First-principles data

When SnMoTi2 [#123] is calculated with DFT (r2SCAN), the cell volume V is 68.96 Å³ and the number of formula units Z is 1.